First-principles data

| Compound | Symmetry | Method | Result |
|---|---|---|---|
| Ti₄Ni₄Si₃Ge | Pm | LDA | cell volume 150.7 Å³; number of formula units Z 1; volume per atom 12.56 Å³ |
| TlPb(CO₃)F | P-6m2 | r²SCAN | cell volume (7 atoms) 119.6 Å³ |
| Hf₅NbN₆ | C2/m | r²SCAN | cell volume (Z = 2) 275.5 Å³ |
| ordered CdGa₄P₄Se₀.₅S₀.₅ | Pm | HSE | cell volume 429.2 Å³; number of atoms in the cell 20 |
| Cs₂WO₂S₂ | C2/c | r²SCAN | cell volume 820.3 Å³; number of atoms in the cell 28 |
| CuAu-ordered GaAs₀.₅Sb₀.₅ | P-4m2 | GGA-PBE | cell volume 107.2 Å³; number of atoms in the cell 4 |
| SrSc₂ZrO₆ | Pmc2₁ | MACE-MPA-0 (machine-learned potential) | cell volume (Z = 2) 251.7 Å³ |
| CaBiBO4 | C2/m | SevenNet-l3i5 (machine-learned potential) | cell volume (Z = 4) 388.7 Å³; volume per atom 13.88 Å³ |
| Zr₃Ag₂AuAl₃ | P-62m | rMS-RPBEl | cell volume 168.5 Å³; number of formula units Z 1 |
| TiTaSi₂ | Immm | GGA-PBE | cell volume 122.5 Å³; number of atoms in the cell 8 |
| In₄As₂Se₃ | Imm2 | r²SCAN | cell volume (18 atoms) 536.9 Å³ |
| Pb₂SSe₂Te | P3m1 | r2SCAN+rVV10 | cell volume 187.5 Å³; number of formula units Z 1 |
| SrThIr | Cmcm | r2SCAN+rVV10 | cell volume 385.1 Å³; number of formula units Z 4 |
| MgCu2SiSe4 | I-42m | PET-OMAD-S (machine-learned potential) | cell volume (Z = 2) 344.8 Å³ |
| wurtzite ZnSe | - | PBE+D3(BJ) | cell volume (4 atoms) 90.29 Å³ |
| Ta₄C | I4₁/amd | HSE03+SOC | cell volume 311.7 Å³; number of formula units Z 4 |